Calculated properties

fluorine interstitial at the interface between SiO2 and the Si0.75Ge0.25(001) substrate, 0.83×10¹⁴ per cm² by DFT (r2SCAN) (remark: another sort of site lies lower; an idealized interface; this method failed its lab check) => segregation energy E_seg from the Si0.75Ge0.25 interior -1.35 eV